Calculated properties

- C20H16O2 (P-1): r2SCAN+rVV10 electron DOS effective mass 8.8 m0, effective conduction band density of states (300 K) 6.6e+20 per cm³, energy separation between the two lowest conduction bands 0.16 eV, hole effective mass mp* 12 m0, mdh* 9.9 m0, valence-band effective DOS at 300 K 7.8e+20 per cm³
- Sr4AgN (P21/c): r2SCAN ρ × λ (worst axis) 48.1 ×10⁻¹⁶ Ω m²
- W5Ag (Cmmm), (001) in-plane biaxial strain of -2%: r2SCAN N(E) within ~0.2 eV of EF 0.681 states/eV per atom, strain energy 20.29 meV per atom, mean biaxial stress (tension positive) -10.60 GPa
- HgZnS2 (Pmn21), S(Zn), optimal growth conditions for forming the defect: r2SCAN with HSE06 band edges formation energy with the Fermi level at midgap 1.62 eV
- Cu2Ge0.267Sn0.733Te3 (Imm2), random solid solution: r2SCAN+rVV10 ΔH_mix 1.6 meV per atom, Ω (regular solution model) 0.050 eV per shared site, mass density 6.16 g/cm^3, volume in excess of the Vegard's law prediction -0.1 %
- Lu4Hf3O12 (P-1): r2SCAN bulk modulus K 182 GPa
- TiPtSi (F-43m), (110) in-plane biaxial strain of +3%: PET-MAD-S 1.6 (machine-learned potential) volume per atom 17 Å³/atom
- Pd5PtCu2 (Pbam): r2SCAN C_abs/V of a small sphere in water (400–700 nm) 15 μm²/μm³, C_abs/V of a small sphere in water (700–1350 nm) 3.2 μm²/μm³